Simulation summary

DFT-r2SCAN gives monoclinic Ca4 Pt1 Zn1 (C2/c) an imaginary part of the interband dielectric function at 3 eV of 2.3 and an imaginary part of the interband dielectric function at 5 eV of 3.7.
r2SCAN+U+rVV10 gives orthorhombic Ca2 Cu2 O5 (Pna21) a net magnetization of 0.0 Bohr magnetons per atom.
r2SCAN+rVV10 with HSE06 band edges gives 1L SnO supported on Ti(10-11) (remark: this method failed a lab check: a barrier's change between two contacts, against spectra) a ΦBn of 1.664 eV and a ΦBp of 2.324 eV.
DFT-r2SCAN gives the tetragonal As1 Ca4 N1 Se1 (100) surface (I4mm) (As1 Ca4 N1 Se1 termination above As1 Ca4 N1 Se1) a surface energy γ of 0.8 J m-2.
r2SCAN+rVV10 predicts that C6H16N6O6 (P21/c) has a me* of 6.50 m0.
r2SCAN+rVV10 gives monoclinic At2 Cl5 Cs2 (C2/m) a density of states at the Fermi level with spin-orbit coupling of 0.25 per eV per atom.
r2SCAN+U gives tetragonal Cr2 La1 O8 Y1 (I-4m2) a mean Bader charge on lanthanum atoms of 2.24 e, a mean Bader charge on yttrium atoms of 2.32 e, a mean Bader charge on chromium atoms of 2.11 e and a mean Bader charge on oxygen atoms of -1.10 e.
DFT-r2SCAN gives rhombohedral Bi1 C1 Zr2 (R3m) a mean energy of the filled bismuth 6p states measured from the Fermi level of -3.47 eV.
DFT-r2SCAN predicts that triclinic Hf1 Nb1 Zr3 (P-1) has a formation energy of 0.1 eV per atom.
MS1 predicts that tetragonal Be1 Ga2 N4 Si1 (I-42m) has an average volume per atom of 10 A^3/atom.
DFT-r2SCAN gives the orthorhombic Ca1 O5 Sn2 (100) surface (Pbam) a surface ionization potential of 7.5 eV.
r2SCAN+rVV10 predicts that triclinic C20H10F10 (P-1) has a me* of 5.60 m0.